When GaRhCo2Sc4 [R-3m] is calculated with r²SCAN, the E above hull is 17 meV atom⁻¹, the E_coh is 4.83 eV atom⁻¹, the D(EF) is 0.27 per eV per atom, the Sommerfeld constant without mass enhancement is 5.04 mJ/(mol K²) and the volumetric mass density is 5.80 g/cm^3.
We ran r²SCAN on Gd4RuCd [F-43m] and found that its E above hull is 0.0 meV atom⁻¹, its E_coh is 4.20 eV atom⁻¹, its D(EF) is 0.71 per eV per atom, its Sommerfeld constant without mass enhancement is 10.08 mJ/(mol K²) and its volumetric mass density is 8.69 g/cm^3.
When CaScHfPt2 [I-4m2] is calculated with r²SCAN, the E above hull is 51 meV atom⁻¹, the E_coh is 5.77 eV atom⁻¹, the D(EF) is 0.75 per eV per atom, the Sommerfeld constant without mass enhancement is 8.90 mJ/(mol K²), the volumetric mass density is 9.65 g/cm^3 and the energy of formation including the spin-orbit interaction is -1.005 eV atom⁻¹.
We ran r²SCAN on AlAu6Pd [Amm2] and found that its E above hull is 43 meV atom⁻¹, its E_coh is 3.72 eV atom⁻¹, its D(EF) is 0.29 per eV per atom, its Sommerfeld constant without mass enhancement is 5.52 mJ/(mol K²), its volumetric mass density is 16.25 g/cm^3 and its energy of formation including the spin-orbit interaction is -0.197 eV atom⁻¹.
We ran r²SCAN on Mo2Ni6Cu [P42/mnm] and found that its E above hull is 49 meV atom⁻¹, its E_coh is 4.78 eV atom⁻¹, its D(EF) is 0.50 per eV per atom, its Sommerfeld constant without mass enhancement is 10.53 mJ/(mol K²) and its volumetric mass density is 9.68 g/cm^3.
We ran r²SCAN on FeCo6 [R-3] and found that its E above hull is 17 meV atom⁻¹, its E_coh is 4.76 eV atom⁻¹, its D(EF) is 0.86 per eV per atom, its Sommerfeld constant without mass enhancement is 14.21 mJ/(mol K²) and its volumetric mass density is 8.75 g/cm^3.
We ran r²SCAN+rVV10 on Ga2La6ON [Fm-3m] and found that its E above hull is 0.0 meV atom⁻¹, its E_coh is 5.19 eV atom⁻¹, its D(EF) is 0.41 per eV per atom, its Sommerfeld constant without mass enhancement is 9.8 mJ/(mol K²) and its volumetric mass density is 6.60 g/cm^3.
We ran r²SCAN on AlAg3Ba2 [Fmmm] and found that its E above hull is 63 meV atom⁻¹, its E_coh is 2.94 eV atom⁻¹, its D(EF) is 0.70 per eV per atom, its Sommerfeld constant without mass enhancement is 9.90 mJ/(mol K²) and its volumetric mass density is 5.71 g/cm^3.
We ran r²SCAN on In3Pd12Mg [P4/mmm] and found that its E above hull is 28 meV atom⁻¹, its E_coh is 4.10 eV atom⁻¹, its D(EF) is 0.78 per eV per atom, its Sommerfeld constant without mass enhancement is 29.6 mJ/(mol K²) and its volumetric mass density is 10.82 g/cm^3.
We ran r²SCAN on Zr2RhAl3 [R-3m] and found that its E above hull is 8 meV atom⁻¹, its E_coh is 5.38 eV atom⁻¹, its D(EF) is 0.72 per eV per atom, its Sommerfeld constant without mass enhancement is 10.20 mJ/(mol K²) and its volumetric mass density is 5.94 g/cm^3.
We ran r²SCAN on Ni9WSc2 [P4/mmm] and found that its E above hull is 21 meV atom⁻¹, its E_coh is 5.09 eV atom⁻¹, its D(EF) is 0.33 per eV per atom, its Sommerfeld constant without mass enhancement is 9.2 mJ/(mol K²), its volumetric mass density is 9.17 g/cm^3 and its energy of formation including the spin-orbit interaction is -0.267 eV atom⁻¹.
We ran r²SCAN on BaMg6Al3 [P21/c] and found that its E above hull is 71 meV atom⁻¹, its E_coh is 2.36 eV atom⁻¹, its D(EF) is 0.44 per eV per atom, its Sommerfeld constant without mass enhancement is 10.4 mJ/(mol K²) and its volumetric mass density is 2.51 g/cm^3.
We ran r²SCAN on PtNi2Hf5 [Ibam] and found that its E above hull is 45 meV atom⁻¹, its E_coh is 6.37 eV atom⁻¹, its D(EF) is 0.96 per eV per atom, its Sommerfeld constant without mass enhancement is 18.08 mJ/(mol K²), its volumetric mass density is 13.76 g/cm^3 and its energy of formation including the spin-orbit interaction is -0.532 eV atom⁻¹.
When IrRuV2 [Cmcm] is calculated with r²SCAN, the E above hull is 0.0 meV atom⁻¹, the E_coh is 6.17 eV atom⁻¹, the D(EF) is 0.46 per eV per atom, the Sommerfeld constant without mass enhancement is 4.32 mJ/(mol K²), the volumetric mass density is 12.1 g/cm^3 and the energy of formation including the spin-orbit interaction is -0.475 eV atom⁻¹.
When CsTl2U3Se8 [Cm] is calculated with r²SCAN+rVV10, the E above hull is 76 meV atom⁻¹, the E_coh is 4.45 eV atom⁻¹, the D(EF) is 0.11 per eV per atom, the Sommerfeld constant without mass enhancement is 3.6 mJ/(mol K²), the volumetric mass density is 6.26 g/cm^3 and the energy of formation including the spin-orbit interaction is -1.217 eV atom⁻¹.
We ran r²SCAN on Ga3PdNb2 [P63/mmc] and found that its E above hull is 0.0 meV atom⁻¹, its E_coh is 4.75 eV atom⁻¹, its D(EF) is 0.27 per eV per atom, its Sommerfeld constant without mass enhancement is 3.84 mJ/(mol K²) and its volumetric mass density is 9.00 g/cm^3.